First-principles data

crystal	space group	functional	result
WCu$_4$	No. 87	PBEsol	conventional cell volume 122.6 Å³; number of atoms in the cell 10; volume per atom 12.26 Å³
AgCo$_3$CrSe$_5$	No. 8	r2SCAN	conventional cell volume (20 atoms) 412.8 Å³
Al2PAs	P-4m2	RPBE+D3+SOC	conventional cell volume (4 atoms) 87.23 Å³
Zn2SSe	P3m1	r2SCAN	conventional cell volume 84.62 Å³; number of formula units Z 1; volume per atom 21.15 Å³
Ta2VW3	P4/mmm	r2SCAN	conventional cell volume (6 atoms) 96.24 Å³
LiCoAsO4 (lithium cobalt arsenate)	I-42d	r2SCAN+U	conventional cell volume (112 atoms) 1114 Å³
ZrGeO$_4$ (zirconium orthogermanate)	No. 65	TPSS	conventional cell volume 137.1 Å³; number of formula units Z 2
LaIrAs	No. 194	r2SCAN	conventional cell volume 133.2 Å³; number of formula units Z 2